First-principles data

Crystal, Space group, Method, Lowest optical phonon at the zone centre (negative if imaginary) [cm⁻¹]
rhombohedral Ag2Si, R-3m, PBEsol, 48.40